Simulation summary

Sc4MgGe4 (Pnma)
functional: r²SCAN
ΔEf: -0.83 eV per atom

Pd8CoCuIn6 (I4/mmm)
functional: r²SCAN
ΔEf: -0.43 eV per atom

PdAu4Bi10 (R-3m)
functional: r2SCAN+rVV10
ΔEf: -0.02 eV per atom

Lu3S4 (I-43d)
functional: MACE-MPA-0 (machine-learned potential)
ΔEf: -1.93 eV per atom

Ti6TaSiC4 (P-6m2)
functional: PET-MAD-S 1.6 (machine-learned potential)
ΔEf: -0.85 eV per atom

CaPt3 (R-3m)
functional: r²SCAN
ΔEf: -0.82 eV per atom

MnF5 (P2_1)
functional: r2SCAN+U+rVV10
ΔEf: -1.97 eV per atom

Ba3Ga10GeO20 (C2/m)
functional: r²SCAN
ΔEf: -2.32 eV per atom

BaRh4B (P6/mmm)
functional: r²SCAN
ΔEf: -0.25 eV per atom

Fe4Zn (Fmmm)
functional: r²SCAN
ΔEf: 0.00 eV per atom

NdPtGe2 (Immm)
functional: r²SCAN
ΔEf: -0.97 eV per atom

Mg0.933Pt0.067S (Fm-3m), disordered solid solution
functional: r²SCAN
ΔEf: -1.54 eV per atom